First-principles data

GGA-PBEsol predicts that SnCu₂Mg (space group P4/mmm, no. 123) has a unit cell volume (4 atoms) of 63.77 Å³ and a volume per atom of 15.94 Å³.
GGA-PBEsol predicts that NiPbC (space group F-43m) has a unit-cell volume (12 atoms) of 182.7 Å³.
GGA-PBE gives B2 RuZr a unit cell volume of 34.93 Å³ and a number of atoms in the cell of 2.
GGA-PBEsol gives Rh₂Ru₄MoTa (space group P4/mmm, no. 123) a volume of the unit cell of 112.3 Å³, a number of atoms in the cell of 8 and a volume per atom of 14.04 Å³.
GGA-PBE predicts that CsCl-type AuLi (space group Pm3̄m, no. 221) has a cell volume (2 atoms) of 30.45 Å³.
r2SCAN+D3(BJ)-ATM gives HgO (space group Pm-3n) a cell volume V of 259.1 Å³ and a number of formula units Z of 6.
r²SCAN predicts that Ba2NiRhIn6 (space group R-3m) has a cell volume (hexagonal axes, Z = 3) of 803.1 Å³.
revTPSS predicts that Pb5Ge3O11 (space group P3) has a cell volume V (57 atoms) of 990.7 Å³.
r²SCAN predicts that SrBa (space group Fd3̄m, no. 227) has a unit cell volume of 961.8 Å³ and a number of formula units Z of 8.
GGA-PBEsol gives Ge₄SnSi₂C (space group Pm, no. 6) a unit-cell volume of 159.8 Å³ and a number of atoms in the cell of 8.
SCAN predicts that CdMoTeO6 (space group P-421m) has a cell volume V of 252.0 Å³, a number of formula units Z of 2 and a volume per atom of 14.00 Å³.
r²SCAN gives Ga₄InAu₃La₂ (space group P4̄m2, no. 115) a unit cell volume (10 atoms) of 213.1 Å³ and a volume per atom of 21.31 Å³.
optB86b-vdW predicts that AlSc₃N₄ (space group R3̄m, no. 166) has a volume of the unit cell (hexagonal axes) of 254.5 Å³ and a number of formula units Z of 3.
r²SCAN gives LiCuGe (space group Fmmm) a cell volume V of 346.6 Å³ and a number of formula units Z of 8.
GGA-PBEsol predicts that C11b MoGe₂ has a cell volume V of 89.02 Å³, a number of atoms in the cell of 6 and a volume per atom of 14.84 Å³.
r²SCAN gives AlZn₅Ag₂ (space group Pbam, no. 55) a unit cell volume of 242.1 Å³ and a number of formula units Z of 2.
r²SCAN gives CuAu-ordered AlGaN₂ a volume of the unit cell of 43.64 Å³ and a number of formula units Z of 1.
MACE-MPA-0 (machine-learned potential) predicts that double perovskite WMnBa₂O₆ (remark: not the ground state) has a unit cell volume of 585.2 Å³, a number of formula units Z of 4 and a volume per atom of 14.63 Å³.
PET-MAD-S 1.6 (machine-learned potential) predicts that ZnMgSe₂ (space group R3m, no. 160) has a conventional cell volume (hexagonal axes) of 293.9 Å³ and a number of formula units Z of 3.
DFT-LDA predicts that Al2CO (space group P-6m2) has a volume of the unit cell of 41.14 Å³ and a number of formula units Z of 1.
GGA-PBEsol gives Be₃Sb₂ (space group P3̄m1, no. 164) a cell volume of 83.31 Å³, a number of atoms in the cell of 5 and a volume per atom of 16.66 Å³.
rVV10 gives GeS₂ (space group Ibam, no. 72) a unit-cell volume of 311.0 Å³, a number of formula units Z of 4 and a volume per atom of 25.92 Å³.
PET-OMat-S (machine-learned potential) gives SnCaRb₂Cl₅Br (space group Amm2, no. 38) a unit-cell volume (Z = 2) of 696.9 Å³.
r²SCAN gives CuPrGe (space group P6̄m2, no. 187) a conventional cell volume of 64.05 Å³, a number of atoms in the cell of 3 and a volume per atom of 21.35 Å³.